First-principles data

Compound  Space group  Functional  Result
C₃₄H₃₀N₄S₂  P1̄  r2SCAN+rVV10 shifted to the HSE06 gap  computed absorption onset energy minus bandgap 0.50 eV; photon energy at which the direct absorption coefficient reaches 10 μm⁻¹ 2.25 eV; direct-transition absorption coefficient α(589 nm) 0.00 per μm; ideal solar cell efficiency for a 0.5 μm thick absorber with direct absorption only 7.8 %
NaAgCrCl₆  C2  r2SCAN+U shifted to the HSE06 gap  computed absorption onset energy minus bandgap 0.02 eV; photon energy at which the direct absorption coefficient reaches 10 μm⁻¹ 2.11 eV; ideal solar cell efficiency for a 0.5 μm thick absorber with direct absorption only 29.6 %
Cu₃Mn₂O₈  P1̄  r2SCAN+U shifted to the HSE06 gap  computed absorption onset energy minus bandgap 0.05 eV; photon energy at which the direct absorption coefficient reaches 10 μm⁻¹ 2.70 eV; direct-transition absorption coefficient α(589 nm) 0.00 per μm; ideal solar cell efficiency for a 0.5 μm thick absorber with direct absorption only 9.4 %
CsNpTe₂Cl  P2₁/m  r2SCAN+rVV10 shifted to the HSE06 gap  computed absorption onset energy minus bandgap 0.07 eV; photon energy at which the direct absorption coefficient reaches 10 μm⁻¹ 1.72 eV; direct-transition absorption coefficient α(589 nm) 15 per μm; ideal solar cell efficiency for a 0.5 μm thick absorber with direct absorption only 29.8 %
triniobium octachloride  P3̄m1  r2SCAN+rVV10 shifted to the HSE06 gap  computed absorption onset energy minus bandgap 0.23 eV; photon energy at which the direct absorption coefficient reaches 10 μm⁻¹ 1.59 eV; direct-transition absorption coefficient α(589 nm) 7.5 per μm; ideal solar cell efficiency for a 0.5 μm thick absorber with direct absorption only 20.4 %
K₂BaSnTe₄  I4̄2m  r2SCAN+rVV10 shifted to the HSE06 gap  computed absorption onset energy minus bandgap 0.71 eV; photon energy at which the direct absorption coefficient reaches 10 μm⁻¹ 2.54 eV; direct-transition absorption coefficient α(589 nm) 0.38 per μm; ideal solar cell efficiency for a 0.5 μm thick absorber with direct absorption only 12.8 %
LiV₃O₆  P1  r2SCAN+U shifted to the HSE06 gap  computed absorption onset energy minus bandgap 0.03 eV; photon energy at which the direct absorption coefficient reaches 10 μm⁻¹ 2.41 eV; direct-transition absorption coefficient α(589 nm) 0.00 per μm; ideal solar cell efficiency for a 0.5 μm thick absorber with direct absorption only 15.7 %
Mn₃TiSb₂(PO₄)₆  P1  r2SCAN+U shifted to the HSE06 gap  computed absorption onset energy minus bandgap 0.18 eV; photon energy at which the direct absorption coefficient reaches 10 μm⁻¹ 2.31 eV; direct-transition absorption coefficient α(589 nm) 0.00 per μm; ideal solar cell efficiency for a 0.5 μm thick absorber with direct absorption only 12.8 %
Bi3S4Cl  C2/m  r2SCAN+rVV10 shifted to the HSE06 gap  computed absorption onset energy minus bandgap 0.55 eV; photon energy at which the direct absorption coefficient reaches 10 μm⁻¹ 2.09 eV; direct-transition absorption coefficient α(589 nm) 11 per μm; ideal solar cell efficiency for a 0.5 μm thick absorber with direct absorption only 19.8 %
EuCuScS₃  Cmcm  r2SCAN shifted to the HSE06 gap  computed absorption onset energy minus bandgap 0.03 eV; photon energy at which the direct absorption coefficient reaches 10 μm⁻¹ 1.58 eV; direct-transition absorption coefficient α(589 nm) 13 per μm; ideal solar cell efficiency for a 0.5 μm thick absorber with direct absorption only 31.9 %
FrGdTe₂  R3̄m  r2SCAN+rVV10 shifted to the HSE06 gap  computed absorption onset energy minus bandgap 0.47 eV; photon energy at which the direct absorption coefficient reaches 10 μm⁻¹ 2.70 eV; direct-transition absorption coefficient α(589 nm) 0.30 per μm; ideal solar cell efficiency for a 0.5 μm thick absorber with direct absorption only 14.3 %
Zr₂Se₃S₃  Pm  r2SCAN+rVV10 shifted to the HSE06 gap  computed absorption onset energy minus bandgap 0.50 eV; photon energy at which the direct absorption coefficient reaches 10 μm⁻¹ 2.25 eV; direct-transition absorption coefficient α(589 nm) 8.3 per μm; ideal solar cell efficiency for a 0.5 μm thick absorber with direct absorption only 18.8 %
MgNiFeO(PO₄)₂  Pnma  r2SCAN+U shifted to the HSE06 gap  computed absorption onset energy minus bandgap 0.02 eV; photon energy at which the direct absorption coefficient reaches 10 μm⁻¹ 1.29 eV; direct-transition absorption coefficient α(589 nm) 11 per μm; ideal solar cell efficiency for a 0.5 μm thick absorber with direct absorption only 32.2 %
Li₃NpS₄  P2/c  r2SCAN shifted to the HSE06 gap  computed absorption onset energy minus bandgap 0.21 eV; photon energy at which the direct absorption coefficient reaches 10 μm⁻¹ 1.37 eV; direct-transition absorption coefficient α(589 nm) 17 per μm; ideal solar cell efficiency for a 0.5 μm thick absorber with direct absorption only 25.3 %